Calculated properties

Task: estimate the HSE06 result for K4Na2Si6O15 (10-1) in C2/c, no. 15 (outermost layer K, subsurface K, Na, O, O, O and Si, from the bulk band edges).
Answer: surface electron affinity -1.54 eV